First-principles data

Task: estimate the DFT-LDA result for chalcopyrite AlGaN₂.
Answer: unit cell volume 174.0 Å³ and number of formula units Z 4

Q: What does mBEEF give for hexagonal LuTaAs₂ (P6₃/mmc)?
A: The unit cell volume is 154.7 Å³, the number of atoms in the cell is 8 and the volume per atom is 19.34 Å³.

Task: estimate the vdW-DF3-opt2 result for rhombohedral BiInSe₃ (R3m).
Answer: volume of the unit cell (hexagonal axes, 15 atoms) 405.5 Å³

Q: What does DFT-LDA give for cubic AgF (Pm3̄m)?
A: The cell volume (2 atoms) is 24.77 Å³ and the volume per atom is 12.39 Å³.

Task: estimate the HSE result for monoclinic NdPaC₂ (P2/m).
Answer: unit cell volume 286.2 Å³ and number of atoms in the cell 16

Q: What does GGA-PBE give for SrCaNbTiO6 (F-43m)?
A: The unit cell volume (Z = 4) is 503.1 Å³.

Q: What does rev-vdW-DF2 give for monoclinic CaFeSi₂O₆ (C2/c)?
A: The unit cell volume is 446.8 Å³ and the number of atoms in the cell is 40.

Q: What does MACE-MPA-0 (machine-learned potential) give for rock salt TaC (Fm3̄m)?
A: The unit cell volume is 89.30 Å³ and the number of atoms in the cell is 8.